First-principles data

1. Ba₃Pd₂Sn₄ intermetallic (space group C2/m, monoclinic): DFT-r2SCAN elastic stiffness constant C11 61.1 GPa, elastic stiffness constant C12 33.9 GPa, elastic stiffness constant C13 27.0 GPa, elastic stiffness constant C22 78.5 GPa, elastic stiffness constant C23 40.4 GPa, elastic stiffness constant C33 68.2 GPa
2. lanthanum silver silicide (La₂AgSi₃) (space group Imm2, orthorhombic): DFT-r2SCAN elastic stiffness constant C11 113 GPa, elastic stiffness constant C12 60.7 GPa, elastic stiffness constant C13 53.2 GPa, elastic stiffness constant C22 149 GPa, elastic stiffness constant C23 52.1 GPa, elastic stiffness constant C33 191 GPa
3. tin sulfide (SnS) (space group P2₁2₁2₁, orthorhombic): r2SCAN+rVV10 elastic stiffness constant C11 66.5 GPa, elastic stiffness constant C12 7.3 GPa, elastic stiffness constant C13 10.6 GPa, elastic stiffness constant C22 55.7 GPa, elastic stiffness constant C23 9.0 GPa, elastic stiffness constant C33 37.6 GPa
4. barium titanium molybdenum oxide (Ba₃Ti₂MoO₉) (space group C2/m, monoclinic): r2SCAN+U elastic stiffness constant C11 307 GPa, elastic stiffness constant C12 101 GPa, elastic stiffness constant C13 114 GPa, elastic stiffness constant C22 335 GPa, elastic stiffness constant C23 95.6 GPa, elastic stiffness constant C33 321 GPa
5. cesium manganese phosphide (CsMn₂P₂) (space group I4/mmm, tetragonal): DFT-r2SCAN elastic stiffness constant C11 78.8 GPa, elastic stiffness constant C12 5.1 GPa, elastic stiffness constant C13 17.6 GPa, elastic stiffness constant C33 43.5 GPa, elastic stiffness constant C44 18.9 GPa, elastic stiffness constant C66 31.6 GPa
6. Cu₃Ag intermetallic (space group C2/m, monoclinic): DFT-r2SCAN elastic stiffness constant C11 171 GPa, elastic stiffness constant C12 124 GPa, elastic stiffness constant C13 116 GPa, elastic stiffness constant C22 218 GPa, elastic stiffness constant C23 98.0 GPa, elastic stiffness constant C33 191 GPa
7. Ta₁₄NbAl intermetallic (space group Cmmm, orthorhombic): DFT-r2SCAN elastic stiffness constant C44 41.3 GPa, elastic stiffness constant C55 70.6 GPa, elastic stiffness constant C66 65.2 GPa
8. Pd₆CuZn₂ intermetallic (space group Fmmm, orthorhombic): DFT-r2SCAN elastic stiffness constant C11 234 GPa, elastic stiffness constant C12 160 GPa, elastic stiffness constant C13 112 GPa, elastic stiffness constant C22 192 GPa, elastic stiffness constant C23 162 GPa, elastic stiffness constant C33 235 GPa
9. Sr2FeScO5 (space group Cmc21): r2SCAN+U and HSE06 elastic stiffness constant C44 64.5 GPa, elastic stiffness constant C55 56.3 GPa, elastic stiffness constant C66 73.4 GPa
10. Mn₂Fe₄GeSi (space group R3̄m, rhombohedral): DFT-r2SCAN elastic stiffness constant C11 296 GPa, elastic stiffness constant C12 86.7 GPa, elastic stiffness constant C13 48.4 GPa, elastic stiffness constant C33 339 GPa, elastic stiffness constant C44 70.7 GPa, elastic stiffness constant C14 -54.3 GPa
11. TlCu₂IBr₂ (space group P2₁/m, monoclinic): r2SCAN+rVV10 elastic stiffness constant C11 29.1 GPa, elastic stiffness constant C12 19.7 GPa, elastic stiffness constant C13 14.4 GPa, elastic stiffness constant C22 39.1 GPa, elastic stiffness constant C23 17.3 GPa, elastic stiffness constant C33 26.6 GPa
12. barium indium tungsten oxide (Ba₃In₂WO₉) (space group Immm, orthorhombic): DFT-r2SCAN elastic stiffness constant C11 247 GPa, elastic stiffness constant C12 90.1 GPa, elastic stiffness constant C13 90.6 GPa, elastic stiffness constant C22 243 GPa, elastic stiffness constant C23 89.0 GPa, elastic stiffness constant C33 245 GPa
13. Ni3Ge2 (space group R-3m): DFT-r2SCAN elastic stiffness constant C11 284 GPa, elastic stiffness constant C12 134 GPa, elastic stiffness constant C13 94.3 GPa, elastic stiffness constant C33 259 GPa, elastic stiffness constant C44 66.0 GPa, elastic stiffness constant C14 -4.0 GPa
14. C₁₄H₆K₂O₁₈Tb₂ (space group P1̄, triclinic): r2SCAN+rVV10 elastic stiffness constant C11 89.3 GPa, elastic stiffness constant C12 26.3 GPa, elastic stiffness constant C13 17.8 GPa, elastic stiffness constant C22 57.3 GPa, elastic stiffness constant C23 18.9 GPa, elastic stiffness constant C33 76.2 GPa
15. GaSiO₃ (space group P3̄1m, trigonal): DFT-r2SCAN elastic stiffness constant C11 375 GPa, elastic stiffness constant C12 108 GPa, elastic stiffness constant C13 73.3 GPa, elastic stiffness constant C33 223 GPa, elastic stiffness constant C44 44.3 GPa, elastic stiffness constant C15 -19.9 GPa
16. barium silver ruthenium oxide (Ba₃AgRu₂O₉) (space group P3̄m1, trigonal): DFT-r2SCAN (remark: elastically unstable) elastic stiffness constant C11 185 GPa, elastic stiffness constant C12 97.7 GPa, elastic stiffness constant C13 74.6 GPa, elastic stiffness constant C33 154 GPa, elastic stiffness constant C44 4.1 GPa, elastic stiffness constant C14 -22.4 GPa
17. PrPt₄In intermetallic (space group F4̄3m, cubic): DFT-r2SCAN elastic stiffness constant C11 220 GPa, elastic stiffness constant C12 141 GPa, elastic stiffness constant C44 60.6 GPa
18. PdAuF5 (space group P-1): DFT-r2SCAN elastic stiffness constant C24 -3.3 GPa, elastic stiffness constant C25 -1.4 GPa, elastic stiffness constant C26 -4.0 GPa, elastic stiffness constant C34 4.6 GPa, elastic stiffness constant C35 -12.6 GPa, elastic stiffness constant C36 -6.3 GPa
19. Fe₇Al₃ intermetallic (space group C2/m, monoclinic): DFT-r2SCAN elastic stiffness constant C44 116 GPa, elastic stiffness constant C55 45.8 GPa, elastic stiffness constant C66 99.4 GPa, elastic stiffness constant C15 48.5 GPa, elastic stiffness constant C25 13.9 GPa, elastic stiffness constant C35 -49.9 GPa
20. niobium vanadium antimonide (Nb₂VSb) (space group Ama2, orthorhombic): DFT-r2SCAN elastic stiffness constant C44 120 GPa, elastic stiffness constant C55 67.8 GPa, elastic stiffness constant C66 68.3 GPa
21. lanthanum gold oxide (La₃AuO₆) (space group P2/m, monoclinic): DFT-r2SCAN elastic stiffness constant C44 16.9 GPa, elastic stiffness constant C55 71.7 GPa, elastic stiffness constant C66 51.6 GPa, elastic stiffness constant C15 -12.7 GPa, elastic stiffness constant C25 -11.7 GPa, elastic stiffness constant C35 -30.8 GPa
22. CaLaNiFeO₆ (space group Pc, monoclinic): r2SCAN+U elastic stiffness constant C46 1.4 GPa
23. calcium zirconium oxide (Ca₂Zr₃O₈) (space group C2/m, monoclinic): DFT-r2SCAN elastic stiffness constant C46 -4.0 GPa
24. ruthenium iridium phosphide (RuIrP) (space group F4̄3m, cubic): DFT-r2SCAN elastic stiffness constant C11 540 GPa, elastic stiffness constant C12 154 GPa, elastic stiffness constant C44 45.2 GPa
25. BaBi2Mo4O16 (space group C2/c): DFT-r2SCAN elastic stiffness constant C44 26.6 GPa, elastic stiffness constant C55 25.5 GPa, elastic stiffness constant C66 28.8 GPa, elastic stiffness constant C15 -6.1 GPa, elastic stiffness constant C25 2.1 GPa, elastic stiffness constant C35 5.9 GPa
26. Ti₆NS₂ (space group C2/m, monoclinic): DFT-r2SCAN elastic stiffness constant C11 185 GPa, elastic stiffness constant C12 137 GPa, elastic stiffness constant C13 133 GPa, elastic stiffness constant C22 298 GPa, elastic stiffness constant C23 103 GPa, elastic stiffness constant C33 298 GPa
27. calcium magnesium zinc fluoride (CaMg₂ZnF₈) (space group Cmmm, orthorhombic): DFT-r2SCAN elastic stiffness constant C44 26.5 GPa, elastic stiffness constant C55 52.6 GPa, elastic stiffness constant C66 15.8 GPa
28. C₁₁H₁₅N₅S (space group P1̄, triclinic): r2SCAN+rVV10 elastic stiffness constant C11 42.9 GPa, elastic stiffness constant C12 10.8 GPa, elastic stiffness constant C13 9.5 GPa, elastic stiffness constant C22 25.2 GPa, elastic stiffness constant C23 11.7 GPa, elastic stiffness constant C33 15.0 GPa
29. OsC₄O₄Cl₂ (space group C2/c, monoclinic): r2SCAN+rVV10 elastic stiffness constant C44 6.5 GPa, elastic stiffness constant C55 8.0 GPa, elastic stiffness constant C66 5.4 GPa, elastic stiffness constant C15 -0.7 GPa, elastic stiffness constant C25 0.5 GPa, elastic stiffness constant C35 2.0 GPa
30. WMoTeS₃ (space group P3m1, trigonal): r2SCAN+rVV10 elastic stiffness constant C11 211 GPa, elastic stiffness constant C12 58.6 GPa, elastic stiffness constant C13 10.9 GPa, elastic stiffness constant C33 50.7 GPa, elastic stiffness constant C44 15.8 GPa, elastic stiffness constant C14 -0.1 GPa
31. TeSeO₄ (space group Cc, monoclinic): DFT-r2SCAN elastic stiffness constant C11 110 GPa, elastic stiffness constant C12 5.8 GPa, elastic stiffness constant C13 54.5 GPa, elastic stiffness constant C22 80.0 GPa, elastic stiffness constant C23 6.4 GPa, elastic stiffness constant C33 48.7 GPa
32. C14H16AuS6 (space group P-1): r2SCAN+rVV10 elastic stiffness constant C11 34.9 GPa, elastic stiffness constant C12 8.9 GPa, elastic stiffness constant C13 17.9 GPa, elastic stiffness constant C22 25.2 GPa, elastic stiffness constant C23 4.1 GPa, elastic stiffness constant C33 21.4 GPa